First-principles data

According to PET-OMat-S (machine-learned potential), intermetallic Cr3Al4In4 (Cm, No. 8) (remark: not the ground state; doubtful: it relaxed to a cell whose proportions differ from the given one's by over 8%) has a unit cell volume (22 atoms) of 378.6 Å³.

According to r²SCAN, rubidium lutetium fluoride (Rb3LuF6) (C2/c, No. 15) has a unit cell volume (80 atoms) of 1554 Å³.

At the MACE-MPA-0 (machine-learned potential) level, PtSn4 (P4/nbm) shows a unit cell volume of 246.5 Å³, a number of atoms in the cell of 10 and a volume per atom of 24.65 Å³.

At the r²SCAN level, Cu3Au-type ScPt3 shows a unit cell volume (4 atoms) of 62.90 Å³ and a volume per atom of 15.73 Å³.

According to PBE+D3(BJ), AlB5P6 (P-6m2, No. 187) has a unit cell volume of 206.7 Å³, a number of formula units Z of 1 and a volume per atom of 17.22 Å³.

At the r2SCAN+rVV10 level, In2Ge2Te5 (P1) shows a unit cell volume of 1720 Å³ and a number of formula units Z of 6.

At the PET-OMAD-S+D3(BJ) (machine-learned potential) level, SeBr4 (P212121, No. 19) shows a unit cell volume of 560.6 Å³ and a number of formula units Z of 4.

At the r²SCAN level, HfTaF6 (Fm-3m) (remark: doubtful: a missing or small moment may come from starting with too little spin, or none) shows a unit cell volume (Z = 4) of 563.6 Å³.

According to r2SCAN+rVV10, strontium magnesium tungsten oxide (Sr2MgWO6) (P21/c, No. 14) has a unit cell volume (Z = 2) of 245.0 Å³.

At the optB88-vdW level, gold indium germanide (AuInGe) (F-43m, No. 216) shows a unit cell volume (Z = 4) of 284.8 Å³ and a volume per atom of 23.74 Å³.

According to PBEsol, LaAgPd5ThS8 (Pmm2, No. 25) has a unit cell volume of 302.9 Å³ and a number of formula units Z of 1.

At the HSE06 level, CdZn5S4Te2 (P3m1) shows a unit cell volume of 285.4 Å³ and a number of formula units Z of 1.

At the r²SCAN level, intermetallic Pt3SnBi5 (P31m, No. 157) shows a unit cell volume (9 atoms) of 235.1 Å³.

According to r²SCAN, ordered Na1.5Li1.5As (Cmce, No. 64) has a unit cell volume (64 atoms) of 1295 Å³.

According to r²SCAN, magnesium zinc aluminum germanide (Mg3ZnAl3Ge2) (P-62m, No. 189) has a unit cell volume (9 atoms) of 160.7 Å³.

At the PET-OMAD-S (machine-learned potential) level, Al2PAs (Pmn21, No. 31) shows a unit cell volume of 173.0 Å³ and a number of formula units Z of 2.

At the HSE06 level, CsNa4LiBi2 (P3m1) shows a unit cell volume (8 atoms) of 285.6 Å³.

At the PBEsol level, NaSiTe2 (P-421c) shows a unit cell volume of 1043 Å³, a number of formula units Z of 8 and a volume per atom of 32.58 Å³.

At the PBEsol level, cesium potassium yttrium bromide (Cs2KYBr6) (Fm-3m, No. 225) shows a unit cell volume (Z = 4) of 1575 Å³.

At the r²SCAN level, CaNi4Ga6 (P-6m2) shows a unit cell volume of 161.2 Å³ and a number of atoms in the cell of 11.

According to r²SCAN, PON (I-4m2, No. 119) has a unit cell volume of 314.2 Å³ and a number of atoms in the cell of 24.

According to B1WC, BaAgO2 (P4/mmm) has a unit cell volume (Z = 1) of 64.50 Å³.

According to r2SCAN+rVV10, ordered ZrBr1.5Cl0.5 (P21/m, No. 11) has a unit cell volume (12 atoms) of 301.2 Å³ and a volume per atom of 25.10 Å³.

According to MACE-MPA-0 (machine-learned potential), strontium lanthanum tin oxide (SrLa2SnO6) (R-3, No. 148) has a unit cell volume (hexagonal axes) of 488.7 Å³ and a number of formula units Z of 3.

At the r2SCAN+D4 level, Ga3Sb2H3 (P21) shows a unit cell volume (16 atoms) of 306.2 Å³.

According to r²SCAN, IrWO5 (I4mm) has a unit cell volume (Z = 2) of 245.8 Å³.

According to rigid-ion Morse (force field), Li4GeO4 (P-1, No. 2) has a unit cell volume of 184.8 Å³ and a number of atoms in the cell of 18.

At the r²SCAN level, Zn5S2SeTe2 (I-4m2, No. 119) shows a unit cell volume (20 atoms) of 471.8 Å³ and a volume per atom of 23.59 Å³.

At the r2SCAN+rVV10 level, KNaCdSnS4 (I-4, No. 82) (remark: doubtful: it relaxed to a cell whose proportions differ from the given one's by over 8%) shows a unit cell volume (Z = 2) of 415.5 Å³.

According to r2SCAN+D3(BJ)-ATM, intermetallic MgLa4Ag2Zn (R-3m, No. 166) has a unit cell volume (hexagonal axes, 24 atoms) of 668.2 Å³ and a volume per atom of 27.84 Å³.

At the r²SCAN level, niobium arsenide (Nb5As4) (I4/m, No. 87) shows a unit cell volume (18 atoms) of 340.2 Å³.

According to PBE+U, chromium molybdenum oxide (Cr3MoO8) (Immm, No. 71) has a unit cell volume (24 atoms) of 250.8 Å³.